DFT results

- GaBAsSb (Pmm2), neutral Sb-on-Ga antisite, 32-atom cell, from the pure elements: DFT (PBEsol) defect formation enthalpy ΔHf 2.3 eV
- BaNi₂Zn (R3̄m): DFT (r2SCAN) spectral reflectance R(λ) at 450 nm 55 %, spectral reflectance R(λ) at 550 nm 50 %, spectral reflectance R(λ) at 633 nm 52 %, spectral reflectance R(λ) at 650 nm 52 %
- S₇Y₅ (C2/m): DFT (r2SCAN) shear modulus 41 GPa, Young's modulus 105 GPa
- non-crystalline 63.4SiO₂-36.6SrO (mol%): r2SCAN+rVV10 (remark: a learned potential made the glass; this method failed its lab check; its conductivities tend to be low) thermal conductivity (Allen-Feldman, 600 K) 0.719 W/(m K)
- NaSrP (P-62m): r2SCAN with spin–orbit coupling S (undoped, 900 K) -599 μV K⁻¹
- tungsten pentafluoride (C2/c): r2SCAN+U+rVV10 shifted to the HSE06 gap calculated E_onset − Eg 0.95 eV, direct optical absorption onset E_onset at 10 μm⁻¹ 5.48 eV, direct-transition absorption coefficient α(589 nm) 0.75 per μm, ideal solar cell efficiency for a 0.5 μm thick absorber with direct absorption only 9.7 %
- Al₂ScSr (Amm2): hybrid DFT (HSE06) enthalpy of formation -0.2 eV atom⁻¹
- AuIn (P6₃/mmc): DFT (r2SCAN) colour parameter L* 90, a* coordinate in CIELAB color space 0.00, CIELAB b* (+ yellow, − blue) 0.00, chroma (C*ab) 0.00
- manganese tetraboride (Pnnm): DFT (r2SCAN) Mn a-axis RMS displacement at 298 K 0.043 Å, Mn rms displacement from equilibrium along b, ⟨u_b²⟩^(1/2), at 298 K 0.038 Å, rms displacement of Mn along c at 298 K 0.047 Å, B a-axis RMS displacement at 298 K 0.062 Å, B rms displacement from equilibrium along b, ⟨u_b²⟩^(1/2), at 298 K 0.055 Å, rms displacement of B along c at 298 K 0.059 Å
- enargite-type Cu₃S₄Sb: DFT (r2SCAN) shortest Cu–S distance 2.28 Å, shortest Sb–S distance 2.42 Å
- B₂CaMoO₆ (C2/c): r2SCAN+U T_MFA 6.9 K, ΘCW -6.2 K
- AlC₃Ti₂V₂ (P6₃/mmc): DFT (r2SCAN) shear modulus 164 GPa, Young's modulus 390 GPa